Simulation summary

Compound & Space group & Theory & Result \\
\hline
Ta2NbPt8 & C2/m & r2SCAN & unit cell volume (Z = 2) 349.6 Å³ \\
KTe & No. 194 & r2SCAN & unit cell volume (8 atoms) 336.8 Å³ \\